LiScBeP₂ (space group P3m1) / r²SCAN / volume of the conventional unit cell 76.70 Å³ / number of atoms in the cell 5
TiRuO3 (space group R3c) / r²SCAN / volume of the conventional unit cell (hexagonal axes, Z = 6) 308.2 Å³
CdTiH₃F₃ (space group Pmmm) / PBEsol / volume of the conventional unit cell 120.0 Å³ / number of atoms in the cell 8 / volume per atom 15.01 Å³
V₈Mo₃WNi₄ (space group I4/mmm) / r²SCAN / volume of the conventional unit cell 420.4 Å³ / number of formula units Z 2
Cu3SbTe4 (space group I-42m) / r²SCAN+rVV10 / volume of the conventional unit cell 438.9 Å³ / number of atoms in the cell 16
AlTi₂O₄N (space group Cmcm) / r²SCAN / volume of the conventional unit cell (Z = 4) 347.8 Å³
Pt₃Ni₂Ge₂Si₃ (space group Cmmm) / LDA / volume of the conventional unit cell 284.7 Å³ / number of atoms in the cell 20 / volume per atom 14.23 Å³
HfMoN₂ (space group P6̄m2) / PET-MAD-S 1.6 (machine-learned potential) / volume of the conventional unit cell 42.41 Å³ / number of formula units Z 1
FePt₂Ni (space group P4/mmm) / optB86b-vdW / volume of the conventional unit cell 53.91 Å³ / number of formula units Z 1
Ag4In3Sn (space group Pmm2) / PET-OMat-S (machine-learned potential) / volume of the conventional unit cell (Z = 1) 176.3 Å³ / volume per atom 22.03 Å³
MnFeCoNi₅ (space group P4/mmm) / PET-OMat-S (machine-learned potential) / volume of the conventional unit cell (Z = 1) 89.04 Å³
MgSc₂GeO₆ (space group R3) / SevenNet-0+D3(BJ) (machine-learned potential) / volume of the conventional unit cell (hexagonal axes) 321.2 Å³ / number of formula units Z 3 / volume per atom 10.71 Å³
Sr2Pt2Si (space group C2/c) / r²SCAN / volume of the conventional unit cell 461.0 Å³ / number of formula units Z 4
Ni3AgInBi (space group P3m1) / PET-OMat-S (machine-learned potential) / volume of the conventional unit cell 96.06 Å³ / number of formula units Z 1
Ta₄GaInC₂ (space group P6̄m2) / r²SCAN / volume of the conventional unit cell 118.7 Å³ / number of formula units Z 1
Sc₁₂Co₂OsSnSi₂ (space group P6̄) / r²SCAN / volume of the conventional unit cell 362.5 Å³ / number of atoms in the cell 18
high-pressure orthorhombic FeP₄ / MACE-MPA-0 (machine-learned potential) / volume of the conventional unit cell 277.9 Å³ / number of formula units Z 4 / volume per atom 13.90 Å³
Bi₂ScZr₄N₄ (space group P3̄m1) / r²SCAN / volume of the conventional unit cell (Z = 1) 180.6 Å³ / volume per atom 16.42 Å³
Ba₃MgRh₂O₈ (space group P3̄m1) / MACE-MPA-0 (machine-learned potential) / volume of the conventional unit cell 226.0 Å³ / number of formula units Z 1 / volume per atom 16.14 Å³
NaBa2Cu3S5 (space group C2/m) / B3LYP / volume of the conventional unit cell 1002 Å³ / number of atoms in the cell 44 / volume per atom 22.77 Å³
Li₃Si (space group Fm3̄m) / r²SCAN / volume of the conventional unit cell 233.0 Å³ / number of formula units Z 4 / volume per atom 14.56 Å³
Ba₂NaLiTe₂F₂ (space group P4̄m2) / HSE06 / volume of the conventional unit cell 210.8 Å³ / number of formula units Z 1
Li₂AlTeI₃ (space group Cm) / r²SCAN+rVV10 / volume of the conventional unit cell 474.5 Å³ / number of formula units Z 2
Ge₂SeTe (space group R3̄m) / optB88-vdW / volume of the conventional unit cell (hexagonal axes) 623.2 Å³ / number of formula units Z 6